Q: What does r²SCAN+rVV10 give for Cs2K2OI2 (I4/mmm)?
A: The unit cell volume is 544.6 Å³ and the number of atoms in the cell is 14.

Task: estimate the GGA-PBEsol result for Ga4B2As5Sb (P3m1).
Answer: conventional cell volume 245.7 Å³ and number of formula units Z 1

Q: What does MACE-MPA-0 (machine-learned potential) give for Cs2HfI6 (Fm-3m)?
A: The unit cell volume is 1738 Å³ and the number of atoms in the cell is 36.

Task: estimate the PET-OMat-S (machine-learned potential) result for Ir4SbAs3S4 (R3).
Answer: conventional cell volume (hexagonal axes) 622.2 Å³ and number of atoms in the cell 36

Task: estimate the r²SCAN+rVV10 result for Y2Mn2Te5 (P63/mmc).
Answer: unit cell volume (Z = 2) 588.1 Å³

Task: estimate the r²SCAN+rVV10 result for Fe2Cl5 (C2/m).
Answer: conventional cell volume 621.3 Å³, number of atoms in the cell 28 and volume per atom 22.19 Å³

Task: estimate the r²SCAN+rVV10 result for PbO (Pnma).
Answer: unit-cell volume (Z = 4) 149.6 Å³

Task: estimate the r²SCAN+rVV10 result for diaboleite (Pb2Cu(OH)4Cl2).
Answer: volume of the conventional unit cell 185.9 Å³ and number of formula units Z 1

Q: What does SCAN+rVV10 give for Cu2ZnI4 (I-42m)?
A: The unit cell volume (Z = 2) is 423.7 Å³.

Q: What does GGA-PBEsol give for CdZnSe2 (P3m1)?
A: The volume of the conventional unit cell is 101.2 Å³, the number of formula units Z is 1 and the volume per atom is 25.29 Å³.

Task: estimate the PET-OMAD-S (machine-learned potential) result for ordered InP0.75As0.25 (I-42m).
Answer: volume of the conventional unit cell (16 atoms) 417.3 Å³

Q: What does HSEsol give for MgZr3Pt2AgAl2 (Amm2)?
A: The unit-cell volume is 323.9 Å³ and the number of atoms in the cell is 18.